DFT results

Formula & Space group & Case & Functional & Remark & Result \\
\hline
Cr2UO6 & P-31m & for T = 300 K & r²SCAN+U & - & phonon frequency at which cumulative κ_lat reaches 50% of the total 81 1/cm; phonon frequency at which cumulative κ_lat reaches 90% of the total 230 1/cm \\
ordered Ga0.4Al0.6P & Cm & in the unit cell of Ga2Al3As5 & GGA-PBEsol & - & static εr 12.6 \\
SnSbTe3 & P21/m & phosphorus-for-antimony substitution, 1-in-8 replacement & r²SCAN+rVV10 & - & substitutional energy 0.79 eV \\
ordered Mg0.5Zn0.5Se & R3m & - & r²SCAN+rVV10 shifted to the HSE06 gap & - & static index of refraction (electronic only) 2.27; electronic contribution to the dielectric constant 5.17; n at 589 nm 2.40; long-wavelength birefringence 0.020; birefringence at 589 nm 0.035; Abbe value 12 \\
Ba3MgSi2 & Ibam & - & r²SCAN & - & energy above the ground-state hull 77 meV atom⁻¹; cohesive energy 3.25 eV atom⁻¹; volumetric mass density 3.92 g/cc \\
Sc5As3 & Pnma & - & r²SCAN & - & Sc 3d contribution to N(EF) in states per eV per Sc atom 1.00; As 4s contribution to N(EF) in states per eV per As atom 0.005; As 4p contribution to N(EF) in states per eV per As atom 0.059 \\
film of Ti5Al2C3(0001) (R-3m) on Lu2WO6(101) (P2/c) & - & - & r²SCAN+rVV10 & - & closest atomic contact across the interface 2.03 Å; interface dipole Δ 0.484 eV \\
Mg2Zr2Ti & I4/mmm & - & r²SCAN & metallic, and in good metals electrons carry most of the heat & ratio of bulk modulus to shear modulus 1.66; longitudinal sound velocity vL 5.34 km s⁻¹; shear wave velocity 3.09 km s⁻¹; average sound speed v_avg 3.42 km s⁻¹; Debye temp. 365 K; κ_min 0.82 W/m·K \\